Calculated properties

Compound, Symmetry, Theory, Remark, Result
Ba4 Cr1 Mn4 O28 P7, P1, r²SCAN+U, the magnetic order is undecided, total magnetic moment 1.00 μB per formula unit
Cu2MnAl Heusler alloy, -, PBE, -, total magnetization 3.5 μB per formula unit
Fe1 Mo1 Se6 Sr2, Fm-3m, LDA, another spin order may be lower, magnetic moment 3.97 μB/formula unit
Co8 Ga1 Nb2 Ni1, P3m1, TM, another spin order may be lower, total magnetic moment 7.12 μB/formula unit
CuAuCrO5, R-3, r²SCAN+U, -, magnetic moment per formula unit 0.00 μB
C1 Cr2 O1, Cmcm, HSE06, another spin order may be lower, total magnetic moment 5.21 μB/formula unit
Ga1 N1 Ti2, P63/mmc, PBEsol, -, total magnetic moment 0.00 μB/formula unit
In1 Li1 Mg2, Fm-3m, r2SCAN, -, magnetic moment per formula unit 0.00 μB